First-principles data

Zr4FeGa(110) surface (P4/mcc), 4.6 Å film | N12 | electron work function: 3.13 eV
Nb2CrFe3 (P63/mmc), (10-10) surface, 4.2 Å film | PBEsol | electron work function: 4.31 eV
Fe7Ni3(510) surface (C2/m) | r2SCAN | electron work function: 4.78 eV
TiAl4C4(0001) surface (P-3m1) | r2SCAN | electron work function: 3.98 eV
ScRh4Si2(111) surface (Pnma) | r2SCAN | electron work function: 4.03 eV
Nb3SiC(001) surface (Cmcm), terminated by Nb over C | r2SCAN | electron work function: 3.87 eV
YMnGe(001) surface (P4/nmm), 14.3 Å film | r2SCAN (remark: doubtful) | electron work function: 2.63 eV
LaFeSi2(100) surface (Cmcm), 4.1 Å film | r2SCAN | electron work function: 3.28 eV
LaCuIrGe2(100) surface (I-4m2), 8.3 Å film | r2SCAN+SOC | electron work function: 3.66 eV
L12 Pt3Ag (Pm-3m), (111) surface, ending in Pt3Ag over Pt3Ag | r2SCAN | electron work function: 5.33 eV
Y2Ti2Ge2N(001) surface (I4/mmm), terminated by Y over Ge | r2SCAN | electron work function: 2.69 eV
TaCu3(103) surface (P4/mmm) | r2SCAN | electron work function: 4.40 eV
Mg4Hg3Sn(112) surface (P4/mmm) | r2SCAN | electron work function: 3.95 eV
Ni7PdSn8 (P-1), (1-10) surface, no spin | r2SCAN | electron work function: 4.31 eV
YbAuSb(10-10) surface (P6_3mc), 12.1 Å film | SCAN+rVV10 | electron work function: 4.29 eV
Ba9In4(001) surface (I4/m), terminated by Ba9In4 over Ba9In4 | r2SCAN | electron work function: 2.53 eV
C15 HfZn2(100) surface, terminated by Hf over 2 Zn | r2SCAN | electron work function: 3.34 eV
B2 MgAu (Pm-3m), (211) surface | r2SCAN | electron work function: 3.94 eV
YCuIn(0001) surface (P-62m), terminated by Cu2In3 over Y3Cu | r2SCAN | electron work function: 4.33 eV
Ba6Pt2Zn(2-1-12) surface (P-31m) | r2SCAN | electron work function: 2.33 eV
GaGe8As(010) surface (Imm2) | r2SCAN | electron work function: 4.82 eV
Nb6Co16Si7 G phase(111) surface, terminated by Co over 3 Co | r2SCAN | electron work function: 4.41 eV
Pb3Te4(01-15) surface (R-3m) | r2SCAN+rVV10 | electron work function: 4.51 eV
Ti2FePt(110) surface (P4/mmm), 6.0 Å film | PBEsol | electron work function: 4.47 eV
TaRhP (Pnma), (001) surface, 7.1 Å film | r2SCAN | electron work function: 4.23 eV
Hf2FeIn(110) surface (P4/mmm), 6.4 Å film | WC | electron work function: 3.76 eV
PdSn2(116) surface (I4_1/acd), terminated by Sn over 2 Sn | r2SCAN | electron work function: 4.44 eV
V3Ni10Ga(11-2) surface (C2/m) | r2SCAN | electron work function: 5.00 eV
SrAgAl6(102) surface (P4/mmm), terminated by Al over Al and Al | r2SCAN | electron work function: 4.20 eV
Co6AlGe(112) surface (P4/mmm) | r2SCAN | electron work function: 4.89 eV
Ca2RhZn3(10-11) surface (R-3m), terminated by Zn over Ca | r2SCAN | electron work function: 3.13 eV
Mg2Pd3Sn(0001) surface (P-3m1), terminated by half a layer of Pd over Sn | r2SCAN | electron work function: 4.52 eV